Calculated properties

Formula, Space group, Method, Result
Ga4MnZnS8, C2, r²SCAN, hole mass (along b) 3.1 m_e; hole mass (at 7° from [101]) 3.8 m_e; hole mass (at 7° from [10−1]) 7.6 m_e
FeBaK2O4, I-4, r2SCAN+U, hole mass (in the ab plane) 20 m_e; hole mass (along c) 28 m_e
VInSbF6, P3, r2SCAN+U+rVV10, hole mass (in the ab plane) 31 m_e; hole mass (along c) 9.3 m_e
In2Zn3O6, R3m, r²SCAN, hole mass (in the ab plane) 1.5 m_e
ordered LaBr2.5Cl0.5, Pm, r2SCAN+rVV10, hole mass (along b) 1.6 m_e; hole mass (at 4° from [101]) 1.6 m_e; hole mass (at 4° from [10−1]) 6.3 m_e
SnZnCu2S4, P-42c, r²SCAN, hole mass (in the ab plane) 0.86 m_e; hole mass (along c) 0.74 m_e
TlGaSe2O8, C2/m, r²SCAN, hole mass (at 14° from [10−1]) 2.9 m_e; hole mass (along b) 3.2 m_e; hole mass (at 14° from [101]) 21 m_e
RaVP2O8, C2/m, r2SCAN+U, hole mass (along b) 3.4 m_e; hole mass (at 4° from a) 41 m_e